Computed values

crystal  space group  system  method  binding energy from the Fermi level [eV]
YTi2Al20  Fd-3m  Ti 2p3/2 core level  HSE  453.27